First-principles data

r²SCAN gives potassium magnesium orthovanadate in R-3 an electron density of states mass of 23 m_e, an effective density of conduction states at 300 K of 2.7e+21 per cm³, a distance to the next conduction band of 0.01 eV, a hole mass of 11 m_e, a hole density of states mass of 23 m_e and an effective density of valence states at 300 K of 2.7e+21 per cm³.

r²SCAN gives SrLa2Ta2N6 (strontium lanthanum tantalum nitride) in I4/mmm an energy above hull of 0.0 meV/atom, a cohesive energy of 6.46 eV/atom, a density of 7.95 g/cm³ and a formation energy with spin-orbit coupling of -1.525 eV/atom.

r2SCAN+rVV10 gives Rb2Au2NpTe4 (rubidium gold neptunium telluride) in C2/m a theoretical band gap with spin-orbit coupling of 0.00 eV.

r²SCAN gives intermetallic Hf6NbSn2 in P-62m (remark: metallic, and in good metals electrons carry most of the heat) a bulk over shear modulus of 2.20, a longitudinal sound speed of 3.92 km/s, a transverse sound speed of 2.08 km/s, a mean sound speed of 2.33 km/s, a Debye temperature of 247 K and a minimum lattice thermal conductivity of 0.57 W/(m K).